Calculated properties

rev-vdW-DF2 predicts that MoS₂ [P-62c] has an interlayer slip barrier per unit area of 0.21 meV/Å² and a barrier height for layer gliding (at the higher-barrier gap where there are two) of 0.21 meV/Å².
DFT-r2SCAN predicts that C₂GeV₄Zn [P-6m2] has a mean Bader effective charge QB of V of 1.24 e, a mean Bader effective charge QB of Zn of -0.55 e, a mean Bader effective charge QB of Ge of -0.79 e and a mean Bader effective charge QB of C of -1.81 e.
DFT-r2SCAN predicts that GdWB4 [Pbam] has an elastic modulus c44 of 217 GPa, an elastic modulus c55 of 214 GPa and an elastic modulus c66 of 214 GPa.
r2SCAN+SOC predicts that ordered Hg₀.₂₅Cd₀.₇₅O [Pmn2₁] (remark: The undoped crystal's own electrons and holes change the coefficient by 10 μV/K or more up to 10²⁰ per cm³ at 300 K, up to 10²⁰ at 600 K and up to 10²¹ at 900 K, and the second set's often at heavier doping and lower temperature too. Those values, of which some even have their sign reversed, hang on the gap, and on giving electrons and holes the same relaxation time. r2SCAN usually makes a gap too narrow. HSE06 gives these bands a gap of 0.56 eV) has a ni at room temperature of 6e+18 per cm³, a ni at 600 K of 2.1e+19 per cm³ and a ni at 900 K of 4.4e+19 per cm³.
DFT-HSE06 predicts that Ga on Nb's site in amorphous Nb2O5 (mean over sites) (remark: this method missed its lab check; a learned potential made the glass) has an ε_vert(-1→-2) − E_VBM of 3.05 eV and an energy separation from the vertical -1 → -2 level up to the conduction band edge of 1.28 eV.
DFT-HSE06 predicts that ordered HgSe₀.₂₅Te₀.₇₅ [Amm2] has a computed band-gap energy of 0.00 eV.
DFT-PBEsol predicts that a (041)-oriented Al₃La₂Pd₄ surface [Cmce] has an E_vac − EF of 3.53 eV.
optPBE-vdW predicts that Sc2SiGeSe6 [R3] has a computed Eg^dir of 1.330 eV.
DFT-HSE06 gives C16H24Br4N2Zn [P1] a computed minimum vertical gap between the valence and conduction bands of 4.20 eV, a bandgap calculated with spin–orbit coupling (SOC) of 4.06 eV and a computed minimum direct band gap with spin-orbit coupling of 4.10 eV.
DFT-HSE06 gives a (103)-oriented MgMn₂Se₃ surface [Immm] (top layer MgMn₂Se₃, then MgMn₂Se₃, from the bulk band edges) a CBM depth below vacuum of 2.80 eV.
r2SCAN+rVV10 predicts that W (110) bonded to Mo₂C (111) (ζ-Fe2N type) has an interface separation energy of 4.54 J/m^2, a work of adhesion Wad (at most 2γ_metal) of 4.54 J/m^2, an equilibrium wetting angle θeq of 81 deg and an interlayer distance at the interface of 1.76 Å.
vdW-DF2 predicts that IrRu [Pm-3m] has a net magnetization of 0.80 μB/atom.